When tetragonal dysprosium copper germanide DyCu₂Ge₂ (I4/mmm) is calculated with DFT (r2SCAN), the distance to the convex hull is 0.0 meV/atom, the electronic density of states at the Fermi level N(EF) is 0.22 per eV per atom, the band-structure Sommerfeld coefficient γ_band is 2.55 mJ/(mol K²) and the D_calc is 8.72 g/cm^3.